Computed values

- ordered SrS₀.₂₅Te₀.₅Se₀.₂₅ (space group Cmmm, No. 65): LDA (remark: doubtful: it includes the strain energy of another functional's geometry) mixing enthalpy with respect to Cmmm Sr₄SSe₃ and Cmmm Sr₄STe₃ 42.23 meV atom⁻¹